Simulation summary

Crystal & Space group & Functional & Lightness (L*) & CIE 1976 a* coordinate & Yellowness (b*) & CIELAB chroma C* \\
\hline
Cu$_{2}$Ni$_{3}$Se$_{8}$ & C2/m, monoclinic & r2SCAN & 81 & -1 & 5 & 5 \\
Sn$_{6}$As$_{2}$TeS$_{3}$ & C2/m, monoclinic & r2SCAN+rVV10 & 80 & 1 & 1 & 1 \\